Computed values

| formula | space group | method | result |
|---|---|---|---|
| BBi | P21/m | r2SCAN+rVV10 | enthalpy of formation 0.1 eV/atom |
| Al3Cu10 | P6_3/m, hexagonal | r2SCAN | real part ε1 of the complex permittivity for 633 nm light -16; imaginary part of the dielectric function at 633 nm 6.5 |